crystal & symmetry & functional & lowest zone-center optical phonon frequency (negative if imaginary) [cm⁻¹] \\
\hline
In₂Bi₂Se₅ & P-3m1, No. 164 & rVV10 & -42.47 \\
Na₂AgNbO₄ & I-42m, No. 121 & MACE-MPA-0 (machine-learned potential) & 32.78 \\